[r2SCAN] LaYRh2 in Amm2: formation energy relative to the convex hull = 67 meV/atom, cohesive energy Ec = 5.51 eV per atom, N(EF) = 0.26 per eV per atom, bare Sommerfeld coefficient = 2.44 mJ/(mol K²), density ρ = 8.08 g/cm³
[PBEsol+DMFT] CaMgCo2Si2 in P-3m1, at 9 GPa: Sommerfeld constant = 16.848 mJ/(mol K²)
[r2SCAN] copper (Cu): mean linear thermal expansivity at 300 K = 14.34 ×10⁻⁶ K⁻¹, Grüneisen coefficient at a temperature of 300 K = 2.027, Cp(300 K) = 24.29 J/(mol K), standard entropy at 298.15 K = 31.70 J/(mol K) [experiment: linear thermal expansion coefficient = 17.7 10⁻⁶/K (fcc, 298 to 573 K), Grüneisen parameter = 2 (fcc), heat capacity = 24.3 J/(mol K) (OFHC copper), standard entropy = 33.3 J/(mol K) (fcc, 298 K)]
[r²SCAN+U] BaNiAtO6 in C2: heat capacity at constant volume (50 K) = 36.9 J/(mol K), heat capacity at constant volume (100 K) = 79.2 J/(mol K), heat capacity at constant volume (200 K) = 140.4 J/(mol K), heat capacity at constant volume (298 K) = 174.6 J/(mol K), heat capacity at constant volume (600 K) = 208.8 J/(mol K), heat capacity at constant volume (1000 K) = 218.7 J/(mol K)
[r2SCAN] ScPdCu in I4mm: formation energy relative to the convex hull = 62 meV/atom, cohesive energy Ec = 4.57 eV per atom, N(EF) = 0.59 per eV per atom, bare Sommerfeld coefficient = 4.14 mJ/(mol K²), density ρ = 7.51 g/cm³
[r2SCAN] La5Zn2Ga5 in C2/m: formation energy relative to the convex hull = 83 meV/atom, cohesive energy Ec = 3.64 eV per atom, N(EF) = 0.57 per eV per atom, bare Sommerfeld coefficient = 16.0 mJ/(mol K²), density ρ = 6.37 g/cm³
[PBEsol+DMFT] Ni3GeTe2, free-standing 2D crystal, 2L, θ = 180°, Te atop Ge: Sommerfeld constant = 9.000 mJ/(mol K²)
[r2SCAN] CaLa2Pd4Sb3 in P-4m2: formation energy relative to the convex hull = 91 meV/atom, cohesive energy Ec = 4.40 eV per atom, N(EF) = 0.33 per eV per atom, bare Sommerfeld coefficient = 7.8 mJ/(mol K²), density ρ = 7.83 g/cm³, DFT+SOC formation energy = -1.001 eV per atom